At the r2SCAN meta-GGA level, hexagonal Ca₃FeN₃ in No. 176 shows a phonon contribution to the entropy (T = 50 K) of 6.3 J/(mol K), a phonon contribution to the entropy (T = 100 K) of 33.6 J/(mol K), a phonon contribution to the entropy (T = 200 K) of 98.7 J/(mol K), a phonon contribution to the entropy (T = 298 K) of 151.9 J/(mol K), a phonon contribution to the entropy (T = 600 K) of 261.1 J/(mol K) and a phonon contribution to the entropy (T = 1000 K) of 347.2 J/(mol K).
At the r²SCAN+rVV10 level, TiO₂-ZrO₂-Ta₂O₅ glass (molar ratio 54.1:37.8:8.1) (remark: a learned potential made the glass) shows a vibrational contribution to the entropy at room temperature of 2.16 k_B per atom and a ZPE of 72.4 meV/atom.
According to r2SCAN meta-GGA, tetragonal Rb₃Li₂GaMo₄O₁₆ in No. 122 has a constant-volume heat capacity (Cv, 50 K) of 156 J/(mol K), a constant-volume heat capacity (Cv, 100 K) of 273 J/(mol K), a constant-volume heat capacity (Cv, 200 K) of 413 J/(mol K), a constant-volume heat capacity (Cv, 298 K) of 491 J/(mol K), a constant-volume heat capacity (Cv, 600 K) of 590 J/(mol K) and a constant-volume heat capacity (Cv, 1000 K) of 627 J/(mol K).
According to PBEsol+DMFT, rhombohedral Pt₂Co₄Pd in No. 160 has an electronic specific heat coefficient of 137.06 mJ/(mol K²).
According to r²SCAN+rVV10, rhombohedral BiMn₄Se₈ in No. 166 has an energy above the convex hull of 66 meV/atom, a cohesive energy of 3.55 eV/atom, a total DOS at the Fermi energy of 0.30 per eV per atom, a Sommerfeld parameter γ from the bare DOS at EF of 9.2 mJ/(mol K²), a density of 5.61 g/cm3 and an energy of formation including the spin-orbit interaction of -0.611 eV/atom.
According to r2SCAN meta-GGA, trigonal LaNiIO₆ in No. 149 has a phonon contribution to the entropy (T = 50 K) of 13.5 J/(mol K), a phonon contribution to the entropy (T = 100 K) of 46.8 J/(mol K), a phonon contribution to the entropy (T = 200 K) of 117.0 J/(mol K), a phonon contribution to the entropy (T = 298 K) of 177.3 J/(mol K), a phonon contribution to the entropy (T = 600 K) of 311.4 J/(mol K) and a phonon contribution to the entropy (T = 1000 K) of 420.3 J/(mol K).
At the r2SCAN meta-GGA level, fluorite-type NbH2 in Fm-3m shows a constant-volume heat capacity (Cv, 50 K) of 6.6 J/(mol K), a constant-volume heat capacity (Cv, 100 K) of 16.5 J/(mol K), a constant-volume heat capacity (Cv, 200 K) of 23.1 J/(mol K), a constant-volume heat capacity (Cv, 298 K) of 28.5 J/(mol K), a constant-volume heat capacity (Cv, 600 K) of 49.8 J/(mol K) and a constant-volume heat capacity (Cv, 1000 K) of 63.3 J/(mol K).
At the r²SCAN+rVV10 level, Te₅₀Ge₄₄As₆ glass (remark: a learned potential made the glass) shows a vibrational contribution to the entropy at room temperature of 5.41 k_B per atom and a ZPE of 21.6 meV/atom.
At the r²SCAN+rVV10 level, KZnAs in P-6m2 shows a constant-volume heat capacity (Cv, 50 K) of 29.7 J/(mol K), a constant-volume heat capacity (Cv, 100 K) of 54.0 J/(mol K), a constant-volume heat capacity (Cv, 200 K) of 68.1 J/(mol K), a constant-volume heat capacity (Cv, 298 K) of 71.7 J/(mol K), a constant-volume heat capacity (Cv, 600 K) of 74.1 J/(mol K) and a constant-volume heat capacity (Cv, 1000 K) of 74.4 J/(mol K).
According to r2SCAN meta-GGA, orthorhombic Hf₄Zn₃Al in No. 25 has an energy above the convex hull of 29 meV/atom, a cohesive energy of 4.46 eV/atom, a total DOS at the Fermi energy of 0.65 per eV per atom, a Sommerfeld parameter γ from the bare DOS at EF of 12.24 mJ/(mol K²), a density of 10.62 g/cm3 and an energy of formation including the spin-orbit interaction of -0.282 eV/atom.
According to r2SCAN meta-GGA, trigonal Hf₄In₂CN in No. 164 has an energy above the convex hull of 3 meV/atom, a cohesive energy of 6.31 eV/atom, a total DOS at the Fermi energy of 0.39 per eV per atom, a Sommerfeld parameter γ from the bare DOS at EF of 7.36 mJ/(mol K²), a density of 11.73 g/cm3 and an energy of formation including the spin-orbit interaction of -0.977 eV/atom.
At the r2SCAN meta-GGA level, tetragonal Fe₄Ir₂InSi in No. 115 shows an energy above the convex hull of 106 meV/atom, a cohesive energy of 5.19 eV/atom, a total DOS at the Fermi energy of 0.54 per eV per atom, a Sommerfeld parameter γ from the bare DOS at EF of 10.16 mJ/(mol K²), a density of 11.57 g/cm3 and an energy of formation including the spin-orbit interaction of -0.187 eV/atom.
At the r2SCAN meta-GGA level, MgZn2TeO6 in C2/c shows a phonon contribution to the entropy (T = 50 K) of 14 J/(mol K), a phonon contribution to the entropy (T = 100 K) of 49 J/(mol K), a phonon contribution to the entropy (T = 200 K) of 125 J/(mol K), a phonon contribution to the entropy (T = 298 K) of 192 J/(mol K), a phonon contribution to the entropy (T = 600 K) of 339 J/(mol K) and a phonon contribution to the entropy (T = 1000 K) of 460 J/(mol K).
According to r2SCAN meta-GGA, the AuSn₂-based alloy with site fractions of 4/8 Ni on the Au sublattice and 8/16 Pb on the Sn sublattice (remark: it fails the test of stability) has a volume change on formation from the elements of -1.69 %, a formation enthalpy ΔHf of -0.0778 eV/atom and an energy above competing phases of 0.078 eV/atom.
At the r²SCAN+U level, CuNiAuO4 in Imma shows an energy above the convex hull of 151 meV/atom, a total DOS at the Fermi energy of 0.36 per eV per atom, a Sommerfeld parameter γ from the bare DOS at EF of 5.95 mJ/(mol K²), a density of 8.09 g/cm3 and an energy of formation including the spin-orbit interaction of -0.546 eV/atom.
As measured, La4Ni3O10 (Fmmm) has a density of 7.16 g/cm³ (powder, 298 K, from literature cell parameters, X-ray density). According to r2SCAN meta-GGA, tetragonal La₄Ni₃O₁₀ has an energy above the convex hull of 10 meV/atom, a cohesive energy of 6.10 eV/atom, a total DOS at the Fermi energy of 0.09 per eV per atom, a Sommerfeld parameter γ from the bare DOS at EF of 3.7 mJ/(mol K²) and a density of 7.23 g/cm3.
At the r²SCAN+rVV10 level, monoclinic Y₆Sb₂As₃Te in No. 12 shows an energy above the convex hull of 9 meV/atom, a cohesive energy of 5.29 eV/atom, a total DOS at the Fermi energy of 0.18 per eV per atom, a Sommerfeld parameter γ from the bare DOS at EF of 5.2 mJ/(mol K²), a density of 5.83 g/cm3 and an energy of formation including the spin-orbit interaction of -1.674 eV/atom.
At the r2SCAN meta-GGA level, trigonal Tl₃Cu₂ZnF₉ in No. 164 shows an energy above the convex hull of 34 meV/atom, a cohesive energy of 3.58 eV/atom, a total DOS at the Fermi energy of 0.11 per eV per atom, a Sommerfeld parameter γ from the bare DOS at EF of 3.8 mJ/(mol K²), a density of 7.84 g/cm3 and an energy of formation including the spin-orbit interaction of -1.982 eV/atom.
At the PBEsol+DMFT level, TiIrCoAl in F-43m shows an electronic specific heat coefficient of 21.780 mJ/(mol K²).
According to r²SCAN+U, triclinic MgMnF₅ in No. 2 has a phonon contribution to the entropy (T = 50 K) of 10.5 J/(mol K), a phonon contribution to the entropy (T = 100 K) of 39.9 J/(mol K), a phonon contribution to the entropy (T = 200 K) of 104.3 J/(mol K), a phonon contribution to the entropy (T = 298 K) of 156.8 J/(mol K), a phonon contribution to the entropy (T = 600 K) of 266.0 J/(mol K) and a phonon contribution to the entropy (T = 1000 K) of 352.1 J/(mol K).
According to r2SCAN meta-GGA, Al(TeO3)F in P21/c has a phonon contribution to the entropy (T = 50 K) of 5.4 J/(mol K), a phonon contribution to the entropy (T = 100 K) of 22.8 J/(mol K), a phonon contribution to the entropy (T = 200 K) of 65.4 J/(mol K), a phonon contribution to the entropy (T = 298 K) of 103.8 J/(mol K), a phonon contribution to the entropy (T = 600 K) of 191.4 J/(mol K) and a phonon contribution to the entropy (T = 1000 K) of 263.4 J/(mol K).
According to r2SCAN meta-GGA, Mg2RuH4 in Cmcm has a phonon contribution to the entropy (T = 50 K) of 4.2 J/(mol K), a phonon contribution to the entropy (T = 100 K) of 20.3 J/(mol K), a phonon contribution to the entropy (T = 200 K) of 59.5 J/(mol K), a phonon contribution to the entropy (T = 298 K) of 93.8 J/(mol K), a phonon contribution to the entropy (T = 600 K) of 175.0 J/(mol K) and a phonon contribution to the entropy (T = 1000 K) of 248.5 J/(mol K).
According to r2SCAN meta-GGA, orthorhombic YPdSn₃ in No. 65 has an energy above the convex hull of 60 meV/atom, a cohesive energy of 4.14 eV/atom, a total DOS at the Fermi energy of 0.27 per eV per atom, a Sommerfeld parameter γ from the bare DOS at EF of 3.15 mJ/(mol K²), a density of 7.41 g/cm3 and an energy of formation including the spin-orbit interaction of -0.538 eV/atom.
At the PBEsol+DMFT level, tetragonal ordered Mo₀.₅W₁.₅Nb in No. 123 shows an electronic specific heat coefficient of 2.976 mJ/(mol K²).
At the PBEsol+DMFT level, orthorhombic Zn₃Ir₃Co₂ in No. 47 (superlattice, 1/1 stacking) shows an electronic specific heat coefficient of 61.464 mJ/(mol K²).
According to r2SCAN meta-GGA, LaPt3AuB in P6/mmm has an energy above the convex hull of 0.0 meV/atom, a cohesive energy of 5.94 eV/atom, a total DOS at the Fermi energy of 0.37 per eV per atom, a Sommerfeld parameter γ from the bare DOS at EF of 5.28 mJ/(mol K²), a density of 15.03 g/cm3 and an energy of formation including the spin-orbit interaction of -0.824 eV/atom.
At the PBEsol+DMFT level, W2Ru in Cmcm shows an electronic specific heat coefficient of 6.489 mJ/(mol K²).
At the r2SCAN meta-GGA level, tetragonal NiIr in No. 123 shows an energy above the convex hull of 71 meV/atom, a cohesive energy of 5.84 eV/atom, a total DOS at the Fermi energy of 0.86 per eV per atom, a Sommerfeld parameter γ from the bare DOS at EF of 4.06 mJ/(mol K²), a density of 16.72 g/cm3 and an energy of formation including the spin-orbit interaction of 0.033 eV/atom.
According to r2SCAN meta-GGA, Y2IrCu in P21/m has an energy above the convex hull of 0.0 meV/atom, a cohesive energy of 5.45 eV/atom, a total DOS at the Fermi energy of 0.77 per eV per atom, a Sommerfeld parameter γ from the bare DOS at EF of 7.28 mJ/(mol K²), a density of 8.39 g/cm3 and an energy of formation including the spin-orbit interaction of -0.627 eV/atom.
According to r2SCAN meta-GGA, tetragonal CaAu₄Ga₂ in No. 139 has an energy above the convex hull of 68 meV/atom, a cohesive energy of 3.50 eV/atom, a total DOS at the Fermi energy of 0.30 per eV per atom, a Sommerfeld parameter γ from the bare DOS at EF of 4.97 mJ/(mol K²), a density of 12.31 g/cm3 and an energy of formation including the spin-orbit interaction of -0.441 eV/atom.
According to PBEsol+DMFT, tetragonal Pd₂PtAl in No. 123 has an electronic specific heat coefficient of 6.364 mJ/(mol K²).
At the r2SCAN meta-GGA level, orthorhombic ordered Ti₃In₀.₂₅Ga₀.₇₅ in No. 47 shows an energy above the convex hull of 18 meV/atom, a cohesive energy of 4.49 eV/atom, a total DOS at the Fermi energy of 0.91 per eV per atom, a Sommerfeld parameter γ from the bare DOS at EF of 8.52 mJ/(mol K²) and a density of 5.57 g/cm3.